First-principles data

ScInN2 (space group P3m1) by r²SCAN → cell volume V 59.72 Å³, number of formula units Z 1
ε-FeSi (space group P213) by SevenNet-0 (machine-learned potential) → cell volume V (8 atoms) 88.01 Å³
scandium nickel arsenide (ScNiAs) (space group P63/mmc) by r²SCAN → cell volume V (12 atoms) 189.8 Å³, volume per atom 15.82 Å³
Nb3Mo2 (space group Fmmm) by HSEsol → cell volume V (Z = 4) 327.7 Å³, volume per atom 16.39 Å³